Computed values

With PBEsol, we obtain for alpha-Sr₂VO₄ a unit-cell volume (Z = 2) of 179.3 Å³ and a volume per atom of 12.81 Å³. With EAM (force field), we obtain for CoAg2Cu3 (P-3m1) a unit-cell volume of 83.49 Å³, a number of formula units Z of 1 and a volume per atom of 13.92 Å³. Calculations on BiBr2F (Immm) with vdW-DF-cx yield a unit-cell volume (Z = 2) of 241.3 Å³. With PBEsol, we obtain for BAlN2 (C2) a unit-cell volume of 213.9 Å³ and a number of formula units Z of 6. Calculations on Ti4InGeC2 (P-6m2) with PBEsol yield a unit-cell volume (8 atoms) of 110.7 Å³. With r2SCAN+U, we obtain for rhombohedral Mn₃Sb(PO₄)₆ (R3) a unit-cell volume (hexagonal axes, Z = 3) of 1240 Å³. Calculations on rhombohedral SrMgIrGa (R3m) with r2SCAN-L yield a unit-cell volume (hexagonal axes) of 282.5 Å³ and a number of atoms in the cell of 12. Calculations on CuAgSb2O4 (Pmn21) with r²SCAN yield a unit-cell volume of 235.2 Å³, a number of formula units Z of 2 and a volume per atom of 14.70 Å³. Calculations on tetragonal Mn₂Cu₂N (P4/mmm) with PBEsol yield a unit-cell volume (Z = 1) of 55.73 Å³ and a volume per atom of 11.15 Å³. Calculations on monoclinic C₁₆H₁₁BrO (P2₁/c) with rVV10 yield a unit-cell volume (116 atoms) of 1190 Å³. Calculations on spinel CuCrTiS₄ (Imma) with r²SCAN yield a unit-cell volume (Z = 4) of 490.3 Å³. Calculations on rhombohedral NaLi₂Rh₃S₆ (R-3) with HSE06 yield a unit-cell volume (hexagonal axes) of 590.6 Å³ and a number of atoms in the cell of 36. With PBEsol, we obtain for tetragonal AuCuIn₂O₂Se₂ (P-4m2) a unit-cell volume (8 atoms) of 134.2 Å³. With r²SCAN, we obtain for Rh2AuGe4 (R-3m) a unit-cell volume (hexagonal axes, Z = 3) of 362.7 Å³ and a volume per atom of 17.27 Å³. Calculations on MgCdGa (I-4m2) with PBEsol yield a unit-cell volume (Z = 2) of 136.2 Å³. With r²SCAN, we obtain for orthorhombic ordered GaSb₀.₂₅As₀.₇₅ (Amm2) a unit-cell volume of 409.3 Å³ and a number of atoms in the cell of 16. With r²SCAN, we obtain for CaRhAs2 (Pnma) a unit-cell volume (Z = 4) of 324.3 Å³. Calculations on CaPbS2 (I41/amd) with r²SCAN yield a unit-cell volume (16 atoms) of 400.3 Å³. Calculations on orthorhombic ordered Al₀.₅In₀.₅Pt (Cmcm) with HSE06 yield a unit-cell volume (16 atoms) of 277.2 Å³ and a volume per atom of 17.33 Å³. Calculations on Ba2Sr4Pb2NF (Cmmm) with r2SCAN+rVV10 yield a unit-cell volume (Z = 2) of 607.0 Å³. With BLYP, we obtain for rhombohedral Sr₂AuO₂Br (R-3m) a unit-cell volume (hexagonal axes) of 447.0 Å³, a number of formula units Z of 3 and a volume per atom of 24.83 Å³. Calculations on monoclinic SbB₂N₃ (Cm) with PBE yield a unit-cell volume (Z = 4) of 364.6 Å³ and a volume per atom of 15.19 Å³. Calculations on rhombohedral Na₂Li₂SSe (R3m) with PBE yield a unit-cell volume (hexagonal axes) of 384.0 Å³, a number of formula units Z of 3 and a volume per atom of 21.34 Å³. With SevenNet-l3i5 (machine-learned potential), we obtain for Ca2MnAg3Ge4 (C222) a unit-cell volume (20 atoms) of 404.3 Å³. With HSE06, we obtain for hexagonal trisodium arsenide (Na₃As) (P6₃/m) a unit-cell volume (8 atoms) of 243.0 Å³. With WC, we obtain for hexagonal tantalum monoarsenide (TaAs) (P6₃/mmc) a unit-cell volume (Z = 2) of 68.72 Å³. Calculations on trigonal InB₂N₂P (P3m1) with LAK yield a unit-cell volume (Z = 1) of 68.64 Å³ and a volume per atom of 11.44 Å³. Calculations on monoclinic Na₃LuCl₆ (P2₁/c) with HSE06 yield a unit-cell volume of 505.4 Å³ and a number of atoms in the cell of 20. With BEEF-vdW, we obtain for tetragonal Si₅C₃ (I-42m) a unit-cell volume of 201.0 Å³, a number of formula units Z of 2 and a volume per atom of 12.57 Å³. Calculations on tetragonal Ti₃MoIn₂ (P4/mmm) with r²SCAN yield a unit-cell volume (Z = 1) of 107.7 Å³. With r²SCAN, we obtain for tetragonal LaIr₂As₂ (P4/nmm) a unit-cell volume (10 atoms) of 186.8 Å³ and a volume per atom of 18.68 Å³. Calculations on cubic VMg₃Se₄ (P-43m) with PET-OMat-S (machine-learned potential) yield a unit-cell volume (8 atoms) of 232.8 Å³.